| Crystal | Space group | Functional | Calculated band gap [eV] |
|---|---|---|---|
| cristobalite-type BAsO4 | I-4 | hybrid DFT (HSE06) | 6.9 |
| SrMg2Si2 | I4/mmm, #139 | r²SCANh | 0.0 |